DFT results

At the r2SCAN level, Y<sub>3</sub>Pt<sub>2</sub>Sn<sub>3</sub> in Cmcm, No. 63 shows an energy above hull of 20 meV/atom, a cohesive energy of 5.27 eV/atom, a states at Fermi level of 0.29 per eV per atom, an unenhanced Sommerfeld coefficient of 5.44 mJ/(mol K²), a density of 8.99 g/cm³ and a formation energy with spin-orbit coupling of -1.070 eV/atom. At the r²SCAN+rVV10 level, CaSn<sub>2</sub>Sb in P4/mmm, No. 123 shows an energy above hull of 123 meV/atom, a cohesive energy of 3.41 eV/atom, a states at Fermi level of 0.49 per eV per atom, an unenhanced Sommerfeld coefficient of 4.64 mJ/(mol K²), a density of 6.21 g/cm³ and a formation energy with spin-orbit coupling of -0.421 eV/atom. According to r2SCAN, La<sub>2</sub>FeRu<sub>2</sub> in Immm, No. 71 has an energy above hull of 61 meV/atom, a cohesive energy of 5.16 eV/atom, a states at Fermi level of 0.48 per eV per atom, an unenhanced Sommerfeld coefficient of 5.60 mJ/(mol K²) and a density of 8.40 g/cm³. At the r2SCAN level, TiAuZn in P-62m, No. 189 shows an energy above hull of 13 meV/atom, a cohesive energy of 3.58 eV/atom, a states at Fermi level of 0.35 per eV per atom, an unenhanced Sommerfeld coefficient of 2.46 mJ/(mol K²), a density of 10.68 g/cm³ and a formation energy with spin-orbit coupling of -0.420 eV/atom.